{"compound": "BaSr2Ti2VN6", "space_group": "P21/m, No. 11", "method": "DFT-PBEsol", "cell volume V (24 atoms) [Å³]": 346.3, "volume per atom [Å³]": 14.43}
{"compound": "Ga3Cl7", "space_group": "Pna21, No. 33", "method": "r2SCAN+rVV10", "cell volume V (Z = 4) [Å³]": 1055}
{"compound": "Cs2MgI4", "space_group": "I4/mmm, No. 139", "method": "DFT (r2SCAN)", "unit cell volume [Å³]": 654.7, "number of atoms in the cell": 14}
{"compound": "MgCd2Zn2S5", "space_group": "R3m, No. 160", "method": "MACE-MPA-0 (machine-learned potential)", "unit cell volume (hexagonal axes) [Å³]": 694.9, "number of atoms in the cell": 30}
{"compound": "La2WO6", "space_group": "I-42m, No. 121", "method": "DFT (r2SCAN)", "unit cell volume (Z = 2) [Å³]": 299.5, "volume per atom [Å³]": 16.64}
{"compound": "Ba5Mg", "space_group": "C2/m", "method": "hybrid DFT (HSE06)", "cell volume (12 atoms) [Å³]": 709.3}
{"compound": "ZnTe", "space_group": "P63mc", "method": "DFT-PBEsol", "volume of the conventional unit cell [Å³]": 222.2, "number of formula units Z": 4}
{"compound": "Mg4ZnO5", "space_group": "I4/m, No. 87", "method": "DFT-PBE", "conventional cell volume [Å³]": 194.1, "number of atoms in the cell": 20, "volume per atom [Å³]": 9.703}